First-principles data

With DFT-LDA, we obtain for CoFePtNi (space group Pmmm) a unit cell volume of 46.23 Å³ and a number of formula units Z of 1.
Calculations on Sn2P2Se6 (tin selenohypodiphosphate) (space group No. 7) with r2SCAN+rVV10 yield a cell volume V of 524.0 Å³ and a number of formula units Z of 2.
Calculations on GeSi4 (space group No. 119) with DFT-LDA yield a unit cell volume of 399.3 Å³ and a number of formula units Z of 4.
With GGA-PBEsol, we obtain for Mo2IrCo5 intermetallic (space group No. 38) a unit-cell volume of 187.8 Å³ and a number of atoms in the cell of 16.